First-principles data

With r²SCAN, we obtain for the Zr 3d core level of La2Zr2O7 [Fd-3m] (reference: zirconium, in space group 194) a core-level binding energy referenced to the VBM of 179.09 eV, a core-level shift of 0.29 eV, an initial-state contribution to the core-level shift of -1.90 eV and a final-state screening contribution to the chemical shift of 2.19 eV.

Calculations on the molybdenum 3d5/2 core state in W₃MoSe₈ [P6̄m2] with HSE06 yield a core-level binding energy referenced to the VBM of 226.98 eV.

Calculations on the bismuth 4f core state in BiO₂ [C2/c] (reference: bismuth, in space group 166) with r²SCAN yield a core-level binding energy referenced to the VBM of 156.63 eV, a core-level shift of -0.37 eV, an initial-state contribution to the core-level shift of -1.44 eV and a final-state screening contribution to the chemical shift of 1.08 eV.

Calculations on the tantalum 4f7/2 core state in corundum-type Mg₄Ta₂O₉ [P3̄c1] with HSE06 yield a core-level binding energy referenced to the VBM of 22.52 eV.

Calculations on the vanadium 2p core state in tetragonal scheelite BiVO₄ (reference: vanadium, in space group 229) with r²SCAN yield a core-level binding energy referenced to the VBM of 514.50 eV, a core-level shift of 2.40 eV, an initial-state contribution to the core-level shift of 0.92 eV and a final-state screening contribution to the chemical shift of 1.47 eV.

With r²SCAN, we obtain for the Al 2p core level of Al4CO4 [Cmc21] (reference: aluminium, in space group 225) a core-level binding energy referenced to the VBM of 71.90 eV, a core-level shift of -0.80 eV, an initial-state contribution to the core-level shift of -3.10 eV and a final-state screening contribution to the chemical shift of 2.30 eV.

Calculations on the Cd 3d5/2 core level of Cd8Te7Se [F-43m] with HSE06 yield a core-level binding energy referenced to the VBM of 402.11 eV.

With r²SCAN, we obtain for the tellurium 3d core state in Zn₂TeSe [P4̄m2] (reference: NiTe2, in space group 164) a core-level binding energy referenced to the VBM of 572.18 eV, a core-level shift of -0.44 eV, an initial-state contribution to the core-level shift of -1.54 eV and a final-state screening contribution to the chemical shift of 1.10 eV.

Calculations on the sulfur 2p core state in Sc₂S₃ [Fddd] (reference: 2H-TaS2, in space group 194) with r²SCAN yield a core-level binding energy referenced to the VBM of 160.27 eV, a core-level shift of -0.54 eV, an initial-state contribution to the core-level shift of -1.16 eV and a final-state screening contribution to the chemical shift of 0.62 eV.

Calculations on the antimony 3d core state in Ga₈SbAs₇ [F4̄3m] (reference: antimony, in space group 166) with r²SCAN yield a core-level binding energy referenced to the VBM of 527.39 eV, a core-level shift of -0.81 eV, an initial-state contribution to the core-level shift of -1.31 eV and a final-state screening contribution to the chemical shift of 0.50 eV.

Calculations on the boron 1s core state in beta-SiB₃ with HSE06 yield a core-level binding energy referenced to the VBM of 186.19 eV.

Calculations on the In 3d core level of Zn2InPN4 [Pmn21] (reference: indium, in space group 139) with r²SCAN yield a core-level binding energy referenced to the VBM of 443.72 eV, a core-level shift of -0.18 eV, an initial-state contribution to the core-level shift of -1.42 eV and a final-state screening contribution to the chemical shift of 1.24 eV.

Calculations on the calcium 2p core state in scheelite-type CaMoO₄ (reference: calcium, in space group 225) with r²SCAN yield a core-level binding energy referenced to the VBM of 344.10 eV, a core-level shift of -2.10 eV, an initial-state contribution to the core-level shift of -4.87 eV and a final-state screening contribution to the chemical shift of 2.77 eV.

Calculations on the In 3d core level of ZnInAsTe [R3m] (reference: indium, in space group 139) with r²SCAN yield a core-level binding energy referenced to the VBM of 443.97 eV, a core-level shift of 0.07 eV, an initial-state contribution to the core-level shift of -0.50 eV and a final-state screening contribution to the chemical shift of 0.57 eV.

Calculations on the tin 3d core state in Ca₆SnO₈ [Fm3̄m] (reference: white tin, in space group 141) with r²SCAN yield a core-level binding energy referenced to the VBM of 483.84 eV, a core-level shift of -1.06 eV, an initial-state contribution to the core-level shift of -2.96 eV and a final-state screening contribution to the chemical shift of 1.90 eV.

With r²SCAN, we obtain for the silver 3d core state in 2H-AgAlO₂ (reference: silver, in space group 225) a core-level binding energy referenced to the VBM of 367.59 eV, a core-level shift of -0.71 eV, an initial-state contribution to the core-level shift of -1.46 eV and a final-state screening contribution to the chemical shift of 0.75 eV.

With HSE06, we obtain for the tin 3d5/2 core state in Ca₂SnO₄ [Pbam] a core-level binding energy referenced to the VBM of 480.62 eV.

With r²SCAN, we obtain for the phosphorus 2p core state in InAl₃P₄ [P4̄3m] (reference: CoP, in space group 62) a core-level binding energy referenced to the VBM of 127.30 eV, a core-level shift of -2.20 eV, an initial-state contribution to the core-level shift of -2.86 eV and a final-state screening contribution to the chemical shift of 0.67 eV.

Calculations on the oxygen 1s core state in Ca₄PdO₆ [R3̄c] with HSE06 yield a core-level binding energy referenced to the VBM of 526.38 eV.

Calculations on the oxygen 1s core state in AsPO₄ [Pnma] (reference: IrO2, in space group 136) with r²SCAN yield a core-level binding energy referenced to the VBM of 529.47 eV, a core-level shift of -0.53 eV, an initial-state contribution to the core-level shift of -3.02 eV and a final-state screening contribution to the chemical shift of 2.49 eV.

Calculations on the O 1s core level of YInO3 [P63cm] (reference: IrO2, in space group 136) with r²SCAN yield a core-level binding energy referenced to the VBM of 527.77 eV, a core-level shift of -2.23 eV, an initial-state contribution to the core-level shift of -3.72 eV and a final-state screening contribution to the chemical shift of 1.49 eV.

With HSE06, we obtain for the nitrogen 1s core state in Ca₂FeN₂ [C2/m] a core-level binding energy referenced to the VBM of 394.53 eV.

With HSE06, we obtain for the gallium 2p3/2 core state in CuAu-ordered Ga₂AsP [P4̄m2] a core-level binding energy referenced to the VBM of 1113.65 eV.

With HSE06, we obtain for the nickel 2p3/2 core state in half-Heusler ThNiSn a core-level binding energy referenced to the VBM of 850.15 eV.

With HSE06, we obtain for the oxygen 1s core state in rhombohedral LaAlO₃ [R3̄c] a core-level binding energy referenced to the VBM of 526.64 eV.

With HSE06, we obtain for the calcium 2p3/2 core state in antiperovskite Ca₃SnO [Pm3̄m] a core-level binding energy referenced to the VBM of 345.51 eV.

Calculations on the P 2p core level of LaPSe4 [P21/m] (reference: CoP, in space group 62) with r²SCAN yield a core-level binding energy referenced to the VBM of 130.76 eV, a core-level shift of 1.26 eV, an initial-state contribution to the core-level shift of 0.40 eV and a final-state screening contribution to the chemical shift of 0.86 eV.

Calculations on the silicon 2p core state in SiSe₂ [P2₁/c] (reference: silicon, in space group 227) with r²SCAN yield a core-level binding energy referenced to the VBM of 100.17 eV, a core-level shift of 1.38 eV, an initial-state contribution to the core-level shift of 0.90 eV and a final-state screening contribution to the chemical shift of 0.48 eV.

Calculations on the magnesium 2p3/2 core state in CaMg₂As₂ [P3̄m1] with HSE06 yield a core-level binding energy referenced to the VBM of 49.57 eV.

With r²SCAN, we obtain for the niobium 3d core state in CuNb₂O₆ [Pbcn] (reference: niobium, in space group 229) a core-level binding energy referenced to the VBM of 205.07 eV, a core-level shift of 2.77 eV, an initial-state contribution to the core-level shift of 1.23 eV and a final-state screening contribution to the chemical shift of 1.54 eV.

Calculations on the oxygen 1s core state in α-Ga₄GeO₈ with HSE06 yield a core-level binding energy referenced to the VBM of 527.20 eV.

With HSE06, we obtain for the barium 3d5/2 core state in Ba₃Lu₄O₉ [R3] a core-level binding energy referenced to the VBM of 773.65 eV.